Computed values

1. Mg5In2Sn2 [C2/m, No. 12]: r2SCAN theoretical band gap with spin-orbit coupling 0.00 eV
2. SrSi0.875Ge0.125O3 [C2/c], random alloy: HSE06 theoretical band gap with spin-orbit coupling 6.15 eV, theoretical least direct gap 6.28 eV, theoretical gap bowing 1.16 eV
3. Zr3Te2S4 [P3m1, No. 156]: HSE06 theoretical band gap with spin-orbit coupling 0.00 eV
4. NiRuIr2 [P4/mmm]: r2SCAN theoretical band gap with spin-orbit coupling 0.00 eV
5. CrCmO4Cl [C2/m, No. 12]: r2SCAN theoretical band gap with spin-orbit coupling 1.62 eV
6. Ag6Au [R-3m, No. 166]: r2SCAN theoretical band gap with spin-orbit coupling 0.00 eV
7. Sr2Pt2In [C2/c, No. 15]: r2SCAN theoretical band gap with spin-orbit coupling 0.00 eV
8. Rb2NaCmBr6 [Fm-3m, No. 225]: r²SCAN+rVV10 theoretical band gap with spin-orbit coupling 3.38 eV
9. LaNi4Sn2 [I4/mcm, No. 140]: r2SCAN theoretical band gap with spin-orbit coupling 0.00 eV
10. LaTa6Sn6 [P6/mmm, No. 191]: r2SCAN theoretical band gap with spin-orbit coupling 0.00 eV
11. YBi2SbO8 [Cmmm, No. 65]: r2SCAN theoretical band gap with spin-orbit coupling 0.00 eV
12. WCr2Rh9 [R3m]: r2SCAN theoretical band gap with spin-orbit coupling 0.00 eV
13. In0.375Ga0.625Se [R3m], random alloy: HSE06 theoretical band gap with spin-orbit coupling 1.50 eV, theoretical gap bowing 0.26 eV
14. Th4GeAsTe2 [P2/m]: r²SCAN+rVV10 theoretical band gap with spin-orbit coupling 0.00 eV
15. UPu6O12 [R-3]: r²SCAN+U theoretical band gap with spin-orbit coupling 0.00 eV
16. Ta2RuPt [P4/mmm, No. 123]: r2SCAN theoretical band gap with spin-orbit coupling 0.00 eV
17. Mg2PtGa8 [P4/mmm]: r2SCAN theoretical band gap with spin-orbit coupling 0.00 eV
18. La5GaBi2 [Pbam, No. 55]: r²SCAN+rVV10 theoretical band gap with spin-orbit coupling 0.00 eV
19. Cd0.114Zn0.886Te [F-43m], random alloy: HSE06 theoretical band gap with spin-orbit coupling 1.94 eV, theoretical gap bowing 0.30 eV
20. K2Sc2Bi2Se [I4/mmm, No. 139]: HSE06 theoretical band gap with spin-orbit coupling 0.00 eV
21. Ag4SnSe5 [I4/m, No. 87]: HSE06 theoretical band gap with spin-orbit coupling 0.00 eV
22. NaOs2O2Br6 [Immm, No. 71]: r²SCAN+rVV10 theoretical band gap with spin-orbit coupling 0.00 eV
23. Fe2IrPt6 [Fmmm]: r2SCAN theoretical band gap with spin-orbit coupling 0.00 eV
24. Na2UPo3 [C2/m]: r²SCAN+rVV10 theoretical band gap with spin-orbit coupling 0.07 eV